Within r2SCAN, Hf3AuN (Cmcm) is found to have a distance to the convex hull of 0.0 meV atom⁻¹, a cohesive energy per atom of 6.58 eV/atom, a Fermi-level density of states of 0.53 per eV per atom, a Sommerfeld constant without mass enhancement of 6.25 mJ/(mol K²), a D_calc of 14.72 g/cm^3 and a ΔEf with SOC of -1.144 eV/atom. Within r2SCAN, Pd4Cu7Au (P-3m1, trigonal) is found to have a distance to the convex hull of 43 meV atom⁻¹, a cohesive energy per atom of 4.01 eV/atom, a Fermi-level density of states of 0.31 per eV per atom, a Sommerfeld constant without mass enhancement of 8.8 mJ/(mol K²), a D_calc of 11.2 g/cm^3 and a ΔEf with SOC of -0.085 eV/atom. Within r2SCAN, BaAg6Al4 (P-6m2, hexagonal) is found to have a distance to the convex hull of 73 meV atom⁻¹, a cohesive energy per atom of 3.18 eV/atom, a Fermi-level density of states of 0.42 per eV per atom, a Sommerfeld constant without mass enhancement of 11.0 mJ/(mol K²) and a D_calc of 6.84 g/cm^3. Ca3AgBi3 (C2/m) was studied in r²SCAN+rVV10, where its distance to the convex hull equals 71 meV atom⁻¹, its cohesive energy per atom equals 3.24 eV/atom, its Fermi-level density of states equals 0.09 per eV per atom, its Sommerfeld constant without mass enhancement equals 1.47 mJ/(mol K²), its D_calc equals 6.85 g/cm^3 and its ΔEf with SOC equals -0.725 eV/atom. Within r2SCAN, MgRh2B (Pmma, orthorhombic) is found to have a distance to the convex hull of 37 meV atom⁻¹, a cohesive energy per atom of 5.24 eV/atom, a Fermi-level density of states of 0.30 per eV per atom, a Sommerfeld constant without mass enhancement of 2.84 mJ/(mol K²) and a D_calc of 7.73 g/cm^3. Ba2IrPdZn6 (Fm-3m) was studied in r2SCAN, where its distance to the convex hull equals 26 meV atom⁻¹, its cohesive energy per atom equals 2.80 eV/atom, its Fermi-level density of states equals 0.22 per eV per atom, its Sommerfeld constant without mass enhancement equals 5.2 mJ/(mol K²), its D_calc equals 6.91 g/cm^3 and its ΔEf with SOC equals -0.380 eV/atom. Within r2SCAN, Sc6MgIn5 (Immm) is found to have a distance to the convex hull of 28 meV atom⁻¹, a cohesive energy per atom of 3.63 eV/atom, a Fermi-level density of states of 0.58 per eV per atom, a Sommerfeld constant without mass enhancement of 16.6 mJ/(mol K²) and a D_calc of 5.39 g/cm^3. Mn5Rh6Ge (Immm, orthorhombic) was studied in r2SCAN, where its distance to the convex hull equals 0.0 meV atom⁻¹, its cohesive energy per atom equals 4.90 eV/atom, its Fermi-level density of states equals 0.43 per eV per atom, its Sommerfeld constant without mass enhancement equals 12.2 mJ/(mol K²) and its D_calc equals 9.58 g/cm^3. BaCa2LaIr (P4/mmm, tetragonal) was studied in r2SCAN, where its distance to the convex hull equals 34 meV atom⁻¹, its cohesive energy per atom equals 3.77 eV/atom, its Fermi-level density of states equals 0.81 per eV per atom, its Sommerfeld constant without mass enhancement equals 9.50 mJ/(mol K²), its D_calc equals 4.84 g/cm^3 and its ΔEf with SOC equals -0.299 eV/atom. Within r2SCAN, HgCr4Se8 (F-43m, cubic) is found to have a distance to the convex hull of 37 meV atom⁻¹, a cohesive energy per atom of 3.33 eV/atom, a Fermi-level density of states of 0.21 per eV per atom, a Sommerfeld constant without mass enhancement of 6.4 mJ/(mol K²), a D_calc of 5.90 g/cm^3 and a ΔEf with SOC of -0.667 eV/atom. Y4PtSeS2 (P2/m, monoclinic) was studied in r2SCAN, where its distance to the convex hull equals 35 meV atom⁻¹, its cohesive energy per atom equals 5.78 eV/atom, its Fermi-level density of states equals 0.49 per eV per atom, its Sommerfeld constant without mass enhancement equals 9.20 mJ/(mol K²), its D_calc equals 6.30 g/cm^3 and its ΔEf with SOC equals -1.949 eV/atom. Within r2SCAN, HfCrAl (Amm2) is found to have a distance to the convex hull of 65 meV atom⁻¹, a cohesive energy per atom of 4.73 eV/atom, a Fermi-level density of states of 0.66 per eV per atom, a Sommerfeld constant without mass enhancement of 4.68 mJ/(mol K²), a D_calc of 8.41 g/cm^3 and a ΔEf with SOC of -0.253 eV/atom. Mn2RhIr (I4/mmm, tetragonal) was studied in r2SCAN, where its distance to the convex hull equals 4 meV atom⁻¹, its cohesive energy per atom equals 5.20 eV/atom, its Fermi-level density of states equals 0.64 per eV per atom, its Sommerfeld constant without mass enhancement equals 6.04 mJ/(mol K²), its D_calc equals 12.41 g/cm^3 and its ΔEf with SOC equals -0.443 eV/atom. RhPdGe2 (P2_1/m, monoclinic) was studied in r2SCAN, where its distance to the convex hull equals 0.0 meV atom⁻¹, its cohesive energy per atom equals 4.84 eV/atom, its Fermi-level density of states equals 0.33 per eV per atom, its Sommerfeld constant without mass enhancement equals 3.12 mJ/(mol K²) and its D_calc equals 9.43 g/cm^3. Within r2SCAN, HfZrTiRh (Imm2, orthorhombic) is found to have a distance to the convex hull of 65 meV atom⁻¹, a cohesive energy per atom of 5.99 eV/atom, a Fermi-level density of states of 0.77 per eV per atom, a Sommerfeld constant without mass enhancement of 7.24 mJ/(mol K²), a D_calc of 9.49 g/cm^3 and a ΔEf with SOC of -0.445 eV/atom. Within r2SCAN, HfNiB3 (Cmcm, orthorhombic) is found to have a distance to the convex hull of 97 meV atom⁻¹, a cohesive energy per atom of 6.56 eV/atom, a Fermi-level density of states of 0.27 per eV per atom, a Sommerfeld constant without mass enhancement of 3.20 mJ/(mol K²), a D_calc of 9.67 g/cm^3 and a ΔEf with SOC of -0.644 eV/atom. Within r2SCAN, Hf6MnZn5 (Immm, orthorhombic) is found to have a distance to the convex hull of 22 meV atom⁻¹, a cohesive energy per atom of 4.27 eV/atom, a Fermi-level density of states of 0.39 per eV per atom, a Sommerfeld constant without mass enhancement of 10.9 mJ/(mol K²), a D_calc of 11.61 g/cm^3 and a ΔEf with SOC of -0.213 eV/atom. Within r2SCAN, Ti6TaIn3 (P2_1/m, monoclinic) is found to have a distance to the convex hull of 23 meV atom⁻¹, a cohesive energy per atom of 4.51 eV/atom, a Fermi-level density of states of 0.59 per eV per atom, a Sommerfeld constant without mass enhancement of 13.9 mJ/(mol K²), a D_calc of 7.30 g/cm^3 and a ΔEf with SOC of -0.188 eV/atom. Within r2SCAN, La3Pt2Sn7 (Cmmm) is found to have a distance to the convex hull of 19 meV atom⁻¹, a cohesive energy per atom of 4.63 eV/atom, a Fermi-level density of states of 0.32 per eV per atom, a Sommerfeld constant without mass enhancement of 9.1 mJ/(mol K²), a D_calc of 8.68 g/cm^3 and a ΔEf with SOC of -0.791 eV/atom. SrInAs (Pnma, orthorhombic) was studied in r²SCAN+rVV10, where its distance to the convex hull equals 13 meV atom⁻¹, its cohesive energy per atom equals 3.50 eV/atom, its Fermi-level density of states equals 0.14 per eV per atom, its Sommerfeld constant without mass enhancement equals 0.96 mJ/(mol K²) and its D_calc equals 5.31 g/cm^3. Hf3NiSb7 (Pnma) was studied in r2SCAN, where its distance to the convex hull equals 28 meV atom⁻¹, its cohesive energy per atom equals 4.20 eV/atom, its Fermi-level density of states equals 0.27 per eV per atom, its Sommerfeld constant without mass enhancement equals 6.9 mJ/(mol K²), its D_calc equals 9.69 g/cm^3 and its ΔEf with SOC equals -0.426 eV/atom. Within r2SCAN, LaPdIn5 (P4/mmm) is found to have a distance to the convex hull of 0.0 meV atom⁻¹, a cohesive energy per atom of 3.43 eV/atom, a Fermi-level density of states of 0.41 per eV per atom, a Sommerfeld constant without mass enhancement of 6.86 mJ/(mol K²) and a D_calc of 7.87 g/cm^3. BaPdGe3 (I4mm, tetragonal) was studied in r2SCAN, where its distance to the convex hull equals 0.0 meV atom⁻¹, its cohesive energy per atom equals 4.14 eV/atom, its Fermi-level density of states equals 0.35 per eV per atom, its Sommerfeld constant without mass enhancement equals 4.10 mJ/(mol K²) and its D_calc equals 7.03 g/cm^3. CuAgAuZn2 (Cmcm, orthorhombic) was studied in r2SCAN, where its distance to the convex hull equals 36 meV atom⁻¹, its cohesive energy per atom equals 2.74 eV/atom, its Fermi-level density of states equals 0.24 per eV per atom, its Sommerfeld constant without mass enhancement equals 2.85 mJ/(mol K²), its D_calc equals 11.23 g/cm^3 and its ΔEf with SOC equals -0.118 eV/atom.